{"compound": "MgCoIn2", "space_group": "Imm2, no. 44", "method": "r2SCAN", "θCW [K]": 315}
{"compound": "Mn3SiS2F6", "space_group": "C2, no. 5", "method": "r2SCAN+U", "θCW [K]": -266}
{"compound": "Cu(IO3)2·2H2O", "space_group": "P21/c", "method": "r2SCAN+rVV10", "θCW [K]": -1.6}
{"compound": "Sn2WF8", "space_group": "C2/m, no. 12", "method": "r2SCAN+U+rVV10", "θCW [K]": 0.21}
{"compound": "ZnMn2Cl6", "space_group": "C2/c", "method": "r2SCAN+U+rVV10", "θCW [K]": -37}
{"compound": "MnSc2O4", "space_group": "Fd-3m, no. 227", "method": "r2SCAN+U", "θCW [K]": -33}
{"compound": "Co8MnS8", "space_group": "Fm-3m, no. 225", "method": "r2SCAN", "θCW [K]": -789}
{"compound": "Ba3MgW2O9", "space_group": "C2, no. 5", "method": "r2SCAN+U", "θCW [K]": 2.5}